crystal & space group & theory & result \\
\hline
In$_{2}$Fe$_{2}$SbTe$_{3}$ & Imm2 & PET-OMat-S (machine-learned potential) & unit-cell volume 412.2 Å³; number of atoms in the cell 16; volume per atom 25.76 Å³ \\
C13H16N4PtS4 & P-1 & r2SCAN+rVV10 & volume of the unit cell (76 atoms) 835.2 Å³ \\
CoNbTe$_{5}$ & Cmcm & r2SCAN+rVV10 & volume of the unit cell (28 atoms) 727.7 Å³ \\
MgCu$_{2}$GeTe$_{4}$ & I$\bar{4}$ & GGA-PBEsol & volume of the unit cell 446.8 Å³; number of formula units Z 2; volume per atom 27.92 Å³ \\